Calculated properties

Task: estimate the DFT (r2SCAN) result for SrIrO₃ [R3̄c, rhombohedral].
Answer: net spin moment (with spin-orbit coupling) 0.51 μB per formula unit

Task: estimate the DFT (r2SCAN) result for KNa₂ThF₈ [I4̄m2, tetragonal].
Answer: net spin moment (with spin-orbit coupling) 0.96 μB per formula unit

Q: What does DFT (r2SCAN) give for Co₃PtAl₄ [P4/mmm, tetragonal]?
A: The net spin moment (with spin-orbit coupling) is 0.14 μB per formula unit.

Q: What does r²SCAN+rVV10 give for Ba₄Pt [Cmce, orthorhombic]?
A: The net spin moment (with spin-orbit coupling) is 0.19 μB per formula unit.

Q: What does DFT (r2SCAN) give for Cm₃Si₆N₁₁ [P4bm, tetragonal]?
A: The net spin moment (with spin-orbit coupling) is 6.83 μB per formula unit.

Q: What does r²SCAN+rVV10 give for Ba₄IrAu [C2/c, monoclinic]?
A: The net spin moment (with spin-orbit coupling) is 0.48 μB per formula unit.

Q: What does DFT (r2SCAN) give for Y10Al3Bi3 [P-62m]?
A: The net spin moment (with spin-orbit coupling) is 1.02 μB per formula unit.

Q: What does DFT (r2SCAN) give for Tl2Mo9S11 [R-3]?
A: The net spin moment (with spin-orbit coupling) is 1.14 μB per formula unit.

Task: estimate the DFT (r2SCAN) result for AcH₂F₆ [C2/m, monoclinic].
Answer: net spin moment (with spin-orbit coupling) 1.00 μB per formula unit

Q: What does DFT (r2SCAN) give for Ca2YAu [P4mm]?
A: The net spin moment (with spin-orbit coupling) is 0.42 μB per formula unit.

Q: What does DFT (r2SCAN) give for La5Sn3C [P63/mcm]?
A: The net spin moment (with spin-orbit coupling) is 0.74 μB per formula unit.

Q: What does DFT (r2SCAN) give for Ba₆Rh₂Pt [P3̄1m, trigonal]?
A: The net spin moment (with spin-orbit coupling) is 0.92 μB per formula unit.

Q: What does r²SCAN+rVV10 give for Y5Cu2Te2 [Cmce]?
A: The net spin moment (with spin-orbit coupling) is 0.87 μB per formula unit.

Q: What does DFT (r2SCAN) give for Y₈Sn₅P [I4̄, tetragonal]?
A: The net spin moment (with spin-orbit coupling) is 0.79 μB per formula unit.

Task: estimate the DFT (r2SCAN) result for Ba3Pt2O7 [Cc].
Answer: net spin moment (with spin-orbit coupling) 0.86 μB per formula unit

Q: What does r²SCAN+rVV10 give for Y₈PtSb₃Te₄ [R3̄m, rhombohedral]?
A: The net spin moment (with spin-orbit coupling) is 1.11 μB per formula unit.